Simulation summary

WP₄O₁₃ (P1̄) by r²SCAN+rVV10 shifted to the HSE06 gap => refractive index at 589 nm at 40° to the c axis 1.84, refractive index at 589 nm in a direction 36° from the b axis 1.97, index of refraction at 589 nm along a principal axis tilted 24° from a 2.01
K₃Sc₃US₈ (R3̄m) by r²SCAN+rVV10 shifted to the HSE06 gap => refractive index perpendicular to the c axis at 589 nm 2.42, RI at 589 nm (along c) 2.14
CuFe₃(PO₄)₄ (Pm) by r²SCAN+U shifted to the HSE06 gap => real part of the refractive index for E ∥ b at 589 nm 1.83, index of refraction at 589 nm along a principal axis tilted 18° from a 1.92, refractive index at 589 nm at 17° to the c axis 2.49
Cs₂Li₂PaS₄ (C2/m) by r²SCAN+rVV10 shifted to the HSE06 gap => refractive index at 589 nm at 4° to the c axis 2.08, real part of the refractive index for E ∥ b at 589 nm 2.16, refractive index at 589 nm nearly parallel to a* 2.19